Simulation summary

Calculations on electron carriers in AgGa5Te8 (C2) with HSE06+SOC yield a peak τ-scaled power factor σS²/τ at 300 K under the constraint abs(S) ≥ 100 μV K⁻¹ of 2.2 ×10¹⁰ W/(m K² s) and a peak τ-scaled power factor σS²/τ at 600 K under the constraint abs(S) ≥ 100 μV K⁻¹ of 9.6 ×10¹⁰ W/(m K² s).
With HSE06+SOC, we obtain for electron carriers in In2P2Sr (R-3m) a maximum power factor per unit relaxation time (PF/τ) at 300 K of 30 ×10¹⁰ W/(m K² s), a maximum power factor per unit relaxation time (PF/τ) at 600 K of 75 ×10¹⁰ W/(m K² s) and a maximum power factor per unit relaxation time (PF/τ) at 900 K of 120 ×10¹⁰ W/(m K² s).